Calculated properties

According to r²SCAN, the cobalt indium antimonide CoInSb [#216] has a cobalt 3d density of states at the Fermi energy per eV per cobalt atom of 1.04, an indium 5s density of states at the Fermi energy per eV per indium atom of 0.039, an indium 5p density of states at the Fermi energy per eV per indium atom of 0.24, an antimony 5s density of states at the Fermi energy per eV per antimony atom of 0.046 and an antimony 5p density of states at the Fermi energy per eV per antimony atom of 0.29.
According to r²SCAN, Hf4MnCu [P4/mmm] has a hafnium 5d density of states at the Fermi energy per eV per hafnium atom of 0.57, a manganese 3d density of states at the Fermi energy per eV per manganese atom of 0.63 and a copper 3d density of states at the Fermi energy per eV per copper atom of 0.070.
According to r²SCAN, the rhodium tin antimonide Rh6SnSb [#225] has a rhodium 4d density of states at the Fermi energy per eV per rhodium atom of 0.82, a tin 5s density of states at the Fermi energy per eV per tin atom of 0.26, a tin 5p density of states at the Fermi energy per eV per tin atom of 0.25, an antimony 5s density of states at the Fermi energy per eV per antimony atom of 0.18 and an antimony 5p density of states at the Fermi energy per eV per antimony atom of 0.11.
At the r²SCAN level, DyIrGe2 [Immm] shows a dysprosium 5d density of states at the Fermi energy per eV per dysprosium atom of 0.37, an iridium 5d density of states at the Fermi energy per eV per iridium atom of 0.29, a germanium 4s density of states at the Fermi energy per eV per germanium atom of 0.021 and a germanium 4p density of states at the Fermi energy per eV per germanium atom of 0.18.
According to r²SCAN, intermetallic Ni2RuPtAl4 [#166] has a nickel 3d density of states at the Fermi energy per eV per nickel atom of 0.90, a ruthenium 4d density of states at the Fermi energy per eV per ruthenium atom of 0.86, a platinum 5d density of states at the Fermi energy per eV per platinum atom of 0.60 and an aluminum 3p density of states at the Fermi energy per eV per aluminum atom of 0.33.
At the r²SCAN level, the lutetium cobalt carbide LuCoC [#131] shows a lutetium 5d density of states at the Fermi energy per eV per lutetium atom of 0.11, a lutetium 4f density of states at the Fermi energy per eV per lutetium atom of 0.003, a cobalt 3d density of states at the Fermi energy per eV per cobalt atom of 0.75 and a carbon 2p density of states at the Fermi energy per eV per carbon atom of 0.11.
According to r²SCAN, intermetallic Ni2AuSn4 [#166] has a nickel 3d density of states at the Fermi energy per eV per nickel atom of 0.40, a gold 5d density of states at the Fermi energy per eV per gold atom of 0.10, a tin 5s density of states at the Fermi energy per eV per tin atom of 0.085 and a tin 5p density of states at the Fermi energy per eV per tin atom of 0.27.
At the r²SCAN level, intermetallic Y5Co2Bi [#140] shows an yttrium 4d density of states at the Fermi energy per eV per yttrium atom of 0.50, a cobalt 3d density of states at the Fermi energy per eV per cobalt atom of 0.42, a bismuth 6s density of states at the Fermi energy per eV per bismuth atom of 0.009 and a bismuth 6p density of states at the Fermi energy per eV per bismuth atom of 0.14.